formula  symmetry  method  remark  result
NaMg2Al2SbTe4  Cm  r²SCAN+rVV10  -  net magnetic moment 0.00 μB per formula unit
Mn2U2C3  C2/m, #12  r2SCAN  -  total magnetic moment 0.00 μB per formula unit
Mn5B6  Cmmm, #65  PBEsol  -  net magnetic moment 5.26 μB per formula unit
YFe6GaGe5  P6mm  PBE  -  total magnetic moment per formula unit 0.00 μB
Ga6Ba5O14  Cmc2_1, #36  HSE06  -  total magnetic moment 0.00 μB/formula unit
SrAcIn2  Fm-3m  r2SCAN  -  total magnetic moment per formula unit 0.00 μB
NaCa2IO6  P21/c  PBE  -  net moment per formula unit 0.00 μB
Mn(SO4)(OH)·2H2O  P21/c  r²SCAN+U+rVV10  -  net magnetic moment 4.00 μB/formula unit
NiCoFe  I4mm, #107  PBE  -  net magnetic moment 4.91 μB per formula unit
CrMoW6  Cmmm, #65  r2SCAN  -  total spin moment 0.26 μB/formula unit
Ag3PrSb2  P-3m1, #164  PBEsol+SOC  another spin order may be lower  total magnetic moment 2.03 μB per formula unit
chromium tetraphosphide  C2/c, #15  r²SCANh  -  magnetic moment 2.0 μB/formula unit
V2Zn2Se3S3  Pm, #6  LAK  another spin order may be lower  magnetic moment 2.05 μB per formula unit
Rb2CuV2O4(PO4)2  P21/c  r2SCAN  -  net moment per formula unit 1.00 μB
SrZn2Ge2O7  C2/c  r2SCAN  -  net moment per formula unit 0.00 μB
vulcanite copper monotelluride  -  r2SCAN  -  net moment 0.00 μB/formula unit